Computed values

r2SCAN with HSE06 band edges run on CsBaB3O6 [P321], oxygen monovacancy (VO), 6g site at (0.09, 0.5, 0.7), under growth conditions most favorable to the defect (remark: further charges may be stable) finished: formation energy in the +2 charge state with the Fermi level at the valence band maximum = -3.58 eV, formation energy in the +1 charge state with the Fermi level at the valence band maximum = -0.73 eV, formation energy in the 0 charge state with the Fermi level at the valence band maximum = 2.06 eV